First-principles data

Task: estimate the r²SCAN+rVV10 result for In2SnS (I-42d).
Answer: averaged In self-IFC 104 N/m, averaged Sn self-IFC 139 N/m and averaged S self-IFC 88 N/m

Q: What does r²SCAN+U give for Ni2LuO4 (Fd-3m) (remark: has imaginary modes)?
A: The lowest phonon frequency ω_min (imaginary shown as negative) is -81 cm-1.

Q: What does r2SCAN give for InCu4Tb (F-43m)?
A: The theoretical density is 9.47 g/cm^3, the formation energy ΔE_cp relative to the most competing phases is -28 meV per atom and the density of states at the Fermi energy is 0.04 per eV per atom.

Q: What does Meep, on r²SCAN give for Sn2AlNb5 (I4/mcm)?
A: The image contrast of the mask's dense lines is 96.4 % and the mask ΔBF between two pitches is 5.9 nm.

Task: estimate the r²SCAN+U result for CrCdRbF6 (Imma).
Answer: ΔH_f -2.89 eV per atom

Task: estimate the r²SCAN+rVV10 result for the Fm-3m Al(110)/P4/mbm Mo3B2(201) interface, lattice match 4.
Answer: ideal work of separation (W_sep) 3.15 J/m², d_min (film–substrate) 2.13 Å and junction contact potential -0.504 eV

Task: estimate the PBEsol result for Nb2CrHfC4 (C2/m) (antiferromagnetic order between adjacent (001) planes).
Answer: theoretical density 8.982 g/cm^3 and mean nearest-neighbor separation 2.168 Å

Task: estimate the HSE06 result for LaLuN2 (R-3m).
Answer: computed E_g 0.86 eV

Q: What does r2SCAN give for Rh2CoScC (P4/mmm)?
A: The lightness in the CIE L*a*b* color space is 78, the CIELAB a* (+ red, − green) is -1, the b* (CIELAB color) is 0.00 and the chroma C* is 1.

Task: estimate the r2SCAN result for Ga4Pt2PdBa (R-3m).
Answer: product of resistivity and electron mean free path along the least favourable axis 63.4 ×10⁻¹⁶ Ω m²

Task: estimate the r²SCAN+U result for NiCu2YSr2O7 (Ima2).
Answer: energy above the hull (EAH) 44 meV per atom and theoretical density 5.58 g/cm^3

Task: estimate the r2SCAN result for Sr2MgPt4Al3 (P-4m2).
Answer: lightness in the CIE L*a*b* color space 85, CIELAB a* (+ red, − green) -4, b* (CIELAB color) 9 and chroma C* 10

Task: estimate the r2SCAN result for AlNi2Ca2 (C2/c).
Answer: magnitude of the Ni quadrupole coupling constant 12.5 MHz, highest nuclear quadrupole resonance frequency of nickel 6.30 MHz, EFG tensor eigenvalue V_zz for Al -1.64 ×10²¹ V/m², Al quadrupolar asymmetry parameter η_Q 0.46, magnitude of the Al quadrupole coupling constant 5.80 MHz and highest nuclear quadrupole resonance frequency of aluminum 1.67 MHz

Task: estimate the r2SCAN result for PdAu2Zn2 (R-3m).
Answer: magnitude of the Zn quadrupole coupling constant 9.36 MHz and highest nuclear quadrupole resonance frequency of zinc 2.81 MHz

Task: estimate the HSE06 result for NbLa2KO6 (C2/m).
Answer: computed E_g 5.27 eV

Q: What does r2SCAN give for Co8MnHf3 (R3m)?
A: The n(Hf 5d) per atom summed over filled states is 3.2, the DOS-weighted average of E − E_F over occupied Hf 5d states is -2.80 eV, the n(Mn 3d) per atom summed over filled states is 5.6, the DOS-weighted average of E − E_F over occupied Mn 3d states is -2.82 eV, the n(Co 3d) per atom summed over filled states is 7.8 and the DOS-weighted average of E − E_F over occupied Co 3d states is -2.55 eV.